Crystal, Symmetry, Functional, Exothermicity of the N2 uptake reaction [eV per molecule], Relative mass taken up as N2 in the first step [%]
hexagonal Mg9Si5, "P63/m, No. 176", r²SCAN, 5.17, 7.8